Au₅Ag [P4/mmm, no. 123] by r2SCAN meta-GGA → conventional cell volume 105.0 Å³, number of atoms in the cell 6
Ca₄As₂O [I-42d, no. 122] by r2SCAN+rVV10 → volume of the unit cell 794.4 Å³, number of formula units Z 4, volume per atom 28.37 Å³
K2RbAuBr2 [Imm2] by HSE06 hybrid DFT → volume of the unit cell (12 atoms) 478.6 Å³
TaSn₃S₅Se₃ [Pm, no. 6] by rVV10 → volume of the conventional unit cell 297.8 Å³, number of formula units Z 1
AgCuF3 [P-1] by r2SCAN+U → conventional cell volume (Z = 4) 248.8 Å³
HfSnS₂Se₂ [P3m1, no. 156] by optB88-vdW → cell volume 148.8 Å³, number of atoms in the cell 6, volume per atom 24.79 Å³
PbInCrF₆ [P-31c, no. 163] by r2SCAN+U → cell volume (18 atoms) 294.3 Å³, volume per atom 16.35 Å³
aluminium metaborate [C2/m, no. 12] by r2SCAN+rVV10 → unit-cell volume 434.0 Å³, number of formula units Z 4
Cu₉In₁₁Se₂₀ [I-4, no. 82] by r2SCAN meta-GGA → cell volume 2033 Å³, number of atoms in the cell 80, volume per atom 25.41 Å³
SnGeS₂ [P4/mmm, no. 123] by SevenNet-l3i5 (machine-learned potential) → cell volume V 90.80 Å³, number of formula units Z 1
CoFeSe₂ [P-4m2, no. 115] by r2SCAN+rVV10 → unit cell volume (Z = 1) 80.80 Å³, volume per atom 20.20 Å³
VNb2TaO8 [Cmm2] by SevenNet-0 (machine-learned potential) → volume of the conventional unit cell 290.8 Å³, number of formula units Z 2
AuTl₃Bi [P4₂/mnm, no. 136] by r2SCAN meta-GGA → unit cell volume 584.8 Å³, number of atoms in the cell 20
CaBi [P6₃/mmc, no. 194] by DFT (PBE) → unit cell volume (Z = 2) 141.3 Å³
Hf₃VN [Cmcm, no. 63] by r2SCAN+rVV10 → unit cell volume (20 atoms) 326.2 Å³, volume per atom 16.31 Å³
ZrPtPdIn [Imm2, no. 44] by MACE-MPA-0 (machine-learned potential) → unit cell volume (8 atoms) 146.9 Å³
ScHf₂P₃ [Pnma, no. 62] by r2SCAN meta-GGA → volume of the conventional unit cell 433.2 Å³, number of atoms in the cell 24
VGa2 [Fddd] by MACE-MPA-0 (machine-learned potential) → volume of the unit cell 816.9 Å³, number of formula units Z 16
aluminium orthophosphate [C2, no. 5] by DFT (PBE) → unit-cell volume (36 atoms) 639.7 Å³
LiAgZnSnTe₄ [I-4, no. 82] by r2SCAN+rVV10 → unit-cell volume 497.8 Å³, number of formula units Z 2, volume per atom 31.11 Å³
Sr₂Ca₂Mg₃ [Cmmm, no. 65] by r2SCAN meta-GGA → cell volume V 515.9 Å³, number of atoms in the cell 14
Y4SeO2 [R-3m] by HSE06 hybrid DFT → volume of the unit cell (hexagonal axes) 408.8 Å³, number of atoms in the cell 21, volume per atom 19.46 Å³
CsKSiTe₂S [P-1, no. 2] by r2SCAN+rVV10 → conventional cell volume (12 atoms) 455.9 Å³
B₄P₂BiSb [P-4m2, no. 115] by HISS → cell volume 118.0 Å³, number of formula units Z 1
Zn₄Fe₂O₇ [C2/m, no. 12] by r2SCAN+U → volume of the unit cell (52 atoms) 846.0 Å³
MoGeSi [I4mm, no. 107] by DFT (PBEsol) → cell volume 84.23 Å³, number of atoms in the cell 6, volume per atom 14.04 Å³
NiCu₅ [P2/m, no. 10] by DFT (PBEsol) → unit cell volume 66.67 Å³, number of atoms in the cell 6, volume per atom 11.11 Å³
Ba3Te2S [Immm] by r2SCAN+rVV10 → unit cell volume (12 atoms) 474.5 Å³, volume per atom 39.54 Å³
SrZrRu₆Si₄ [P6/mmm, no. 191] by MACE-MPA-0 (machine-learned potential) → unit cell volume (12 atoms) 196.7 Å³
Li3Ag3Au5 [Cm] by r2SCAN meta-GGA → unit-cell volume (Z = 2) 362.3 Å³, volume per atom 16.47 Å³
In₅As₂Sb₃ [Imm2, no. 44] by PET-OMAD-S (machine-learned potential) → unit cell volume (20 atoms) 638.4 Å³
Ta₃NbC₄ [Cmmm, no. 65] by DFT (PBEsol) → unit-cell volume 175.6 Å³, number of atoms in the cell 16